Calculations on BaSr2In2Sb4 (C2/m) with r²SCAN+rVV10 yield an ωp of 1.04 eV, a root-mean-square Fermi velocity of 3.99 ×10⁵ m/s, a ρ0λ product of 194 ×10⁻¹⁶ Ω m², a minimum plasma energy ħω_p of 0.60 eV, a max. plasma freq. of 1.22 eV and a ρ0λ along the best axis of 133 ×10⁻¹⁶ Ω m².